First-principles data

CaSnBi2 (space group I-42d)
functional: r²SCAN
cell volume (Z = 4): 654.2 Å³

MnAu2In (space group Pmmm)
functional: MACE-MPA-0 (machine-learned potential)
unit cell volume (4 atoms): 73.96 Å³

Y3NiTe (space group P21/m)
functional: r²SCAN
unit cell volume (Z = 2): 261.6 Å³

GaAlTe2 (space group P63mc)
functional: r2SCAN+rVV10
volume of the conventional unit cell: 245.6 Å³
number of formula units Z: 2

Mo2N3 (space group P-3m1)
functional: r2SCAN+rVV10
unit cell volume: 48.05 Å³
number of formula units Z: 1

KNdSiSe4 (space group P21)
functional: r2SCAN+rVV10
unit cell volume: 395.5 Å³
number of atoms in the cell: 14
volume per atom: 28.25 Å³

δ-titanium nitride
functional: GFN1-xTB (tight binding)
cell volume (Z = 4): 73.40 Å³

WMo2STe3Se2 (space group Cm)
functional: r2SCAN+rVV10+SOC
volume of the conventional unit cell (Z = 2): 418.7 Å³

TeOF2 (space group P41)
functional: r2SCAN+rVV10
conventional cell volume (16 atoms): 234.7 Å³

Sc2TaMn2 (space group Cmmm)
functional: r²SCAN
cell volume (10 atoms): 186.9 Å³

NaHfTi2Ta4Bi2 (space group P4/mmm)
functional: r²SCAN
unit cell volume (10 atoms): 209.5 Å³

InAlPSb (space group P21/m)
functional: HSE06
unit cell volume: 181.9 Å³
number of formula units Z: 2

Nb5W3 (space group P4/mmm)
functional: PET-OMat-S (machine-learned potential)
unit-cell volume: 139.2 Å³
number of atoms in the cell: 8

Fe2Pt4SeS3 (space group Cm)
functional: PBEsol
volume of the unit cell: 288.8 Å³
number of formula units Z: 2

FeRuCuAl3 (space group I4/mmm)
functional: PBEsol
unit-cell volume (Z = 4): 301.2 Å³

Zr2Nb2AlGa (space group I4mm)
functional: PBEsol
cell volume V: 897.1 Å³
number of formula units Z: 8

rocksalt lead telluride (space group Fm-3m)
functional: PBEsol
unit cell volume (Z = 4): 267.5 Å³
volume per atom: 33.43 Å³

Y4ThN5 (space group I4/m)
functional: r²SCAN
cell volume: 305.0 Å³
number of formula units Z: 2

Li2HgGeS2Te2 (space group C2)
functional: MACE-MPA-0 (machine-learned potential)
conventional cell volume (Z = 2): 426.4 Å³

Ba2HgAsBi (space group Cmc21)
functional: PET-OMat-S (machine-learned potential)
cell volume (20 atoms): 739.6 Å³

K4AgBr5 (space group I4/m)
functional: r2SCAN+rVV10
unit-cell volume (Z = 2): 644.6 Å³

γ′-trinickel aluminide
functional: HSE06
cell volume V (Z = 1): 44.44 Å³
volume per atom: 11.11 Å³

K3NiO2 (space group P42/mnm)
functional: r2SCAN+rVV10
unit cell volume (Z = 2): 246.9 Å³
volume per atom: 20.58 Å³

PbLaAgSeTe2 (space group Cmcm)
functional: TM
cell volume V (Z = 4): 699.4 Å³